Computed values

When AlB₂N₃ [P3m1, trigonal] (+2% (112̄0) biaxial strain) is calculated with PBE0, the calculated band gap Eg is 5.0 eV. We ran r²SCAN+rVV10 on amorphous Sn₀.₅₅Ga₀.₃₅In₀.₁Ox (remark: a learned potential made the glass) and found that its mass density (ρ) is 6.259 g/cc, its Young's modulus is 126.917 GPa, its average coordination number of the cations is 5.505, its avg. bond length is 2.029 Å and its formation energy per atom (E_form) is -1.829 eV atom⁻¹. When CsLuSe₂ [R3̄m, rhombohedral] (calculated at 300 K) is calculated with r²SCAN+rVV10, the lattice thermal conductivity κL is 2.9 W/mK, the isotopically pure κph is 2.9 W/mK, the polycrystalline lattice thermal conductivity (100 nm grain size) is 2.2 W/mK, the lattice component of thermal diffusivity is 2.2 mm²/s, the constant-volume volumetric heat capacity ρc_v is 1.32 MJ/(m³ K) and the anharmonic linewidth/frequency (heat-capacity-weighted, %) is 1.4. We ran PBEsol on BaSr₃SnGe₃ [Pmm2, orthorhombic] and found that its lowest q = 0 optical phonon frequency ν_opt (minus sign if imaginary) is 39.46 1/cm. When HfZrS₂Se₂ [Cm, monoclinic] is calculated with rVV10, the lowest q = 0 optical phonon frequency ν_opt (minus sign if imaginary) is 56.65 1/cm. We ran r2SCAN on a (111)-oriented NiPd₆Sb surface [Fm3̄m, cubic] and found that its surface formation energy is 1.3 J/m^2. When amorphous Hf43Y37La15Al5 oxide is calculated with r²SCAN+rVV10 (remark: a learned potential made the glass), the minimum thermal conductivity at 300 K (Cahill-Pohl model) is 0.88 W/mK, the high-temperature k_min from the Cahill model is 0.97 W/mK, the longitudinal acoustic velocity is 4.95 km/s and the transverse elastic wave velocity is 2.54 km/s. When KTlGeS3 [C2/m] is calculated with r²SCAN+rVV10, the formation enthalpy is -0.8 eV atom⁻¹. When HfSn₂S₄Se₂ [Cm, monoclinic] (biaxially strained by +2.4% in the (001) plane, cell otherwise fixed) is calculated with r²SCAN+D3(BJ), the lowest q = 0 optical phonon frequency ν_opt (minus sign if imaginary) is 44.22 1/cm. When Bi₂PdO₄ [P4/ncc, tetragonal] is calculated with r²SCAN with spin–orbit coupling (remark: The undoped crystal's own electrons and holes change the coefficient by 10 μV/K or more up to 10¹⁹ per cm³ at 300 K, up to 10²⁰ at 600 K and up to 10²⁰ at 900 K, and the second set's often at heavier doping and lower temperature too. Those values hang on the gap, and on giving electrons and holes the same relaxation time. r2SCAN usually makes a gap too narrow. HSE06 gives these bands a gap of 1.43 eV), the equilibrium electron-hole pair density of the undoped crystal at 300 K is 1.1e+18 cm⁻³, the equilibrium electron-hole pair density of the undoped crystal at 600 K is 2.5e+19 cm⁻³ and the equilibrium electron-hole pair density of the undoped crystal at 900 K is 8.2e+19 cm⁻³. We ran PBEsol on CdS2O7 [P-1] and found that its electron effective mass is 0.61 m_e. When Pd5Te [C2/m] is calculated with r2SCAN (remark: metallic, and in good metals electrons carry most of the heat), the B/G is 6.04, the speed of longitudinal sound waves is 4.05 km/s, the transverse sound velocity is 1.49 km/s, the Debye-averaged speed of sound is 1.69 km/s, the characteristic Debye temperature Θ is 200 K and the minimum lattice thermal conductivity κ_min is 0.61 W/mK. When NaAlTe2 [I4/mcm] (at 300 K) is calculated with r²SCAN+rVV10, the median velocity of phonons carrying heat along the worst-conducting direction is 1.1 km/s and the median phonon lifetime (heat-carrying modes, minimum-κ direction) is 3.2 ps. When amorphous S₀.₆₅Sb₀.₂₁Te₀.₁₄ is calculated with r²SCAN+rVV10 (remark: a learned potential made the glass), the harmonic lattice specific heat CV at 100 K is 0.241 J/g·K, the harmonic lattice specific heat CV at 150 K is 0.296 J/g·K, the harmonic lattice specific heat CV at 200 K is 0.328 J/g·K, the harmonic lattice specific heat CV at 250 K is 0.346 J/g·K, the harmonic lattice specific heat CV at 300 K is 0.357 J/g·K and the harmonic lattice specific heat CV at 400 K is 0.370 J/g·K. When C8H12O2S [P21] is calculated with r²SCAN+rVV10, the energy above the convex hull is 187 meV atom⁻¹, the cohesive energy of the solid is 4.49 eV atom⁻¹ and the calculated density is 1.43 g/cc. When the AuGa₂/4H-SiC(0001) interface is calculated with r²SCAN with HSE06 band edges (remark: this method failed its lab check), the Schottky barrier to the conduction band is 1.37 eV and the Schottky barrier to the valence band is 1.76 eV. We ran r2SCAN on diffusion of interstitial K in ordered Hf₀.₅Zr₀.₅O₂ (ordered ferroelectric, q = +1) (remark: this method missed its lab check) and found that its activation energy for migration along [0 0 1] is 1.60 eV. When n-type carriers in cubic ZrO₂ is calculated with HSE06 with spin–orbit coupling, the S (600 K, doping 1e+18 cm⁻³) is -645 μV K⁻¹, the S (600 K, doping 1e+19 cm⁻³) is -447 μV K⁻¹, the S (600 K, doping 1e+20 cm⁻³) is -254 μV K⁻¹ and the S (600 K, doping 1e+21 cm⁻³) is -103 μV K⁻¹. When SrMnTa₂N₄ [Cmcm, orthorhombic] is calculated with r2SCAN, the maximum local spin magnetic moment μ_spin within a sphere is 2.60 Bohr magnetons. When MnGaAl₃ [Imma, orthorhombic] is calculated with r2SCAN, the elastic modulus c44 is 62.8 GPa, the elastic modulus c55 is 19.1 GPa and the elastic modulus c66 is 46.7 GPa. When SrNb₆Sn₆ [P6/mmm, hexagonal] is calculated with r2SCAN, the density of states at the Fermi level with spin-orbit coupling is 0.45 per eV per atom. We ran r²SCAN+rVV10 on Ac2GeI2 [P-3m1] and found that its energy above the convex hull is 0.0 meV atom⁻¹, its cohesive energy of the solid is 4.39 eV atom⁻¹, its calculated density is 6.27 g/cc and its formation energy per atom including spin-orbit coupling is -1.451 eV atom⁻¹. We ran r²SCAN+rVV10 on C₁₈H₂₆Lu₂N₂O₂₀ [P1̄, triclinic] and found that its elastic modulus c24 is -1.9 GPa, its elastic modulus c25 is -0.2 GPa, its elastic modulus c26 is 4.6 GPa, its elastic modulus c34 is -11.1 GPa, its elastic modulus c35 is 15.1 GPa and its elastic modulus c36 is -0.6 GPa. When ZnSb₂Te [R3m, rhombohedral] is calculated with r²SCAN+rVV10, the dE_g/dP is -4.0 meV/GPa, the calculated bandgap volume deformation potential αV is 0.13 eV, the calculated volume deformation potential of the minimum direct band gap is -1.94 eV and the B is 33.2 GPa. When BaSr₂OsO₆(O₂) [P2/m, monoclinic] is calculated with r2SCAN, the electron effective mass is 1.30 m_e. We ran r2SCAN on La₃Cu₂Ge₃ [Cmcm, orthorhombic] and found that its real part of the relative permittivity at 633 nm is 4.0 and its imaginary relative permittivity (2nk) at 633 nm is 18. When Cs₃AmF₈ [I4/mmm, tetragonal] is calculated with r2SCAN, the magnitude of the spin contribution to the americium magnetic moment in the presence of SOC is 3.59 Bohr magnetons and the net spin moment with SOC is 3.83 μB per formula unit. We ran LDA on Ca4YScS6 [C2/m] (on the lattice of Ca4YScSe6) and found that its electronic density of states near the Fermi level (within about 0.4 eV) is 0.432 states/eV per atom. When n-type carriers in MgHfO₃ [R3̄, rhombohedral] is calculated with r²SCAN with spin–orbit coupling, the S (300 K, doping 1e+18 cm⁻³) is -784 μV K⁻¹, the S (300 K, doping 1e+19 cm⁻³) is -586 μV K⁻¹, the S (300 K, doping 1e+20 cm⁻³) is -388 μV K⁻¹ and the S (300 K, doping 1e+21 cm⁻³) is -190 μV K⁻¹. When MnSbS₃ [Pnma, orthorhombic] is calculated with HSE06, the calculated band gap Eg is 0.6 eV. We ran HSE06 with spin–orbit coupling on electrons in BaY2ZnO5 [Pnma] and found that its maximum PF/τ at 300 K is 7.2 ×10¹⁰ W/(m K² s), its maximum PF/τ at 600 K is 16 ×10¹⁰ W/(m K² s) and its maximum PF/τ at 900 K is 24 ×10¹⁰ W/(m K² s). We ran HSE06 on MnAu₃ [I4/mmm, tetragonal] (remark: not the ground state) and found that its electronic density of states near the Fermi level (within about 0.2 eV) is 0.240 states/eV per atom, its spin polarisation near the Fermi level is -5.29 % and its maximum local spin moment is 4.551 Bohr magnetons.